First-principles data

We ran r2SCAN0 on C14H18Br2At2N2 (P-1) (at 3 GPa) and found that its calculated smallest direct gap is 3.964 eV.